DFT results

Within r2SCAN+rVV10, glassy Hf₂₂.₉La₁₇.₂O₃₆.₅N₂₃.₄ (remark: a learned potential made the glass) is found to have an amorphous limit of thermal conductivity (Cahill–Pohl) at 300 K of 0.76 W/mK, a high-temperature limit of the Cahill-Pohl minimum thermal conductivity of 0.82 W/mK, a compressional wave velocity of 4.47 km s⁻¹ and a v_T of 2.27 km s⁻¹. Within r2SCAN+rVV10, glassy Sn₂₀.₈Ga₁₂.₁Zn₃.₇O₆₃.₄ (remark: a learned potential made the glass) is found to have an amorphous limit of thermal conductivity (Cahill–Pohl) at 300 K of 1.0 W/mK, a high-temperature limit of the Cahill-Pohl minimum thermal conductivity of 1.2 W/mK, a compressional wave velocity of 5.48 km s⁻¹ and a v_T of 2.86 km s⁻¹.